Simulation summary

crystal	symmetry	system	functional	remark	result	experiment
Au5MgCa	I-4m2	-	DFT-r2SCAN	-	formation energy from the elements -0.57 eV/atom	-
Sc4GaC2Bi	P-6m2	-	DFT (LDA)	-	cell volume per atom 17.1 Å³/atom	-
monoclinic zirconia	-	interstitial Pd (Pd_i) diffusion, charge state 0	RPA+ on HSE06's orbitals	this method missed its lab check	migration barrier in the (1 0 0) plane 2.47 eV	-
Co5CrTi6	Cmmm	-	DFT-r2SCAN	-	cell volume per atom 13.3 Å³/atom	-
VMn4H5	I4/m	-	DFT-r2SCAN	-	net spin moment 0.98 μB per atom	-
InAu2Zr2	P4/mbm	-	DFT-r2SCAN	-	Bader volume averaged over Zr sites 14.8 Å^3; Bader volume averaged over Au sites 25.2 Å^3; Bader volume averaged over In sites 23.1 Å^3	-
Ta3SiC	Cmcm	-	DFT-PBEsol	-	calculated electronic band gap 0.00 eV	-
MgCa2AsP	Cmc21	-	DFT-HSE06	-	calculated direct band gap 2.24 eV; calculated SOC-corrected band gap 1.99 eV	-
Ag4Ge2S4TeSe	Cm	under biaxial strain of +2% in the (001) plane	DFT-HSE06	-	calculated minimum direct energy gap 1.424 eV	-
rock-salt ZrC	Fm-3m	-2% uniaxial strain along [111]	HSEsol	-	lowest optical-branch frequency at the BZ center (negative for an imaginary mode) 410.2 cm-1	-
AmCs4O6	R-3c	-	DFT-r2SCAN	-	m* of holes parallel to the (001) plane 12 mₑ; hole effective mass along [001] 1.2 mₑ	-
RhCrO4	I41md	-	r²SCAN+U	-	ε″ (interband, 0.5 eV) 17; ε″ (interband, 0.75 eV) 12; ε″ (interband, 1 eV) 14; ε″ (interband, 1.25 eV) 12; ε″ (interband, 1.5 eV) 6.9; ε″ (interband, 2 eV) 3.8	-
Cu2GdTlF8	I422	-	DFT-r2SCAN	-	size of the spin moment per gadolinium atom with spin-orbit interaction included 6.86 Bohr magnetons; size of the spin moment per copper atom with spin-orbit interaction included 0.76 Bohr magnetons; net spin moment μ_S from a spin-orbit calculation 8.97 μB per formula unit	-
K2RbP	Fm-3m	-	DFT-PBEsol	-	Voigt-Reuss-Hill Poisson ratio ν_VRH 0.271; polycrystalline P-wave velocity 3.379 km/s; speed of sound (shear waves, polycrystal) 1.893 km/s; θ_D^el 199.9 K	-
β-quartz germanium dioxide	-	-	rev-vdW-DF2	doubtful	direction-averaged hole mass m_h (harmonic mean) 3.737 mₑ	-
BiSBr	P21/m	sheet, 2 layers	HSE06+D3	-	cleavage energy E_cl 0.18 J/m^2	-
Ge2P2Se6	P21/c	(010) facet	r²SCAN+D4	-	surface energy per unit area 0.24 J/m^2	-
La2SeS2	Cmc21	-	r²SCAN+rVV10	-	principal EFG component V_zz at the Se site -6.04 ×10²¹ V/m²; Se quadrupolar asymmetry parameter η_Q 0.89	-
Ni5Al7	Pmm2	-	HSE12s	-	D(E) averaged from about 0.4 eV below to about 0.4 eV above E_F 0.323 states/eV per atom	-
Cd2HgO3	R-3m	-	G0W0 with the Wannier-Mott model (from r²SCAN)	with the binding by the Wannier-Mott model	lowest G₀W₀-BSE excitation energy at Q = 0 1.37 eV	-
tetragonal tungsten disilicide	-	(101) facet, top layer Si, then W	DFT-r2SCAN	-	surface energy per unit area 2.27 J/m^2	-
Ca2ScSbO6	P21/c	-	DFT-r2SCAN	-	Δa/a (%) per 1% ΔV/V 0.34; percent change in lattice parameter b per 1% change in volume 0.30; % change in c per 1% change in cell volume 0.35	-
La3As2Se	Immm	-	r²SCAN+rVV10	-	5d orbital population per La atom (occupied states) 2.0; 4f orbital population per La atom (occupied states) 0.2; centre of gravity of the occupied La 4f states with respect to the Fermi energy -2.26 eV; 4s orbital population per As atom (occupied states) 1.5; centre of gravity of the occupied As 4s states with respect to the Fermi energy -10.45 eV; 4p orbital population per As atom (occupied states) 3.8	-
Pt5Ir4Rh4	I4/m	-	DFT-r2SCAN	-	real part of the relative permittivity at 633 nm -31; dielectric loss factor ε″ at 633 nm wavelength 30	-
AlCuPdSr	R3m	-	DFT-r2SCAN	-	Bader volume averaged over Sr sites 21.2 Å^3; Bader volume averaged over Pd sites 30.4 Å^3; Bader volume averaged over Cu sites 22.3 Å^3; Bader volume averaged over Al sites 13.6 Å^3	-
Ir3Cr	Pm-3m	Cr 2p XPS peak, reference: chromium, in space group 229	DFT-r2SCAN	-	binding energy below the Fermi energy 573.56 eV; core-level shift (CLS) -0.70 eV; core-level shift in the initial-state approximation -0.38 eV; screening correction to the initial-state core-level shift -0.32 eV	-
Hf2Ti4In3	C2/m	(100) surface, 20.7 Å film	MS-B86bl	doubtful: it includes the strain energy of another functional's geometry	surface energy per unit area 1.68 J/m^2	-
wurtzite-derived Zn2PN3	-	-1% uniaxial strain parallel to [100]	PET-OMat-S (machine-learned potential)	-	energy relative to the unstrained structure 0.831 meV atom⁻¹; uniaxial stress (+ tensile, − compressive) -2.487 GPa	-
rock-salt NaCl	Fm-3m	-	rev-vdW-DF2	-	elastic stiffness constant C33 57.4 GPa; elastic stiffness constant C44 12.7 GPa; elastic stiffness constant C66 12.7 GPa	C44 = 12.7 GPa (295 K), C66 = 12.8 GPa (single crystal)
Zn2IrSc3	I4/mmm	I4/mmm ordering, 67% unlike pairs	MS1	doubtful: it includes the strain energy of another functional's geometry	formation energy from the elements -0.63 eV/atom	-
Pu3CdRb4S8	R-3m	-	r²SCAN+rVV10	-	cell volume per atom 27.4 Å³/atom	-
MgNa6F8	Fm-3m	-	DFT-r2SCAN	-	Bader volume averaged over Na sites 8.0 Å^3; Bader volume averaged over Mg sites 4.4 Å^3; Bader volume averaged over F sites 16.8 Å^3	-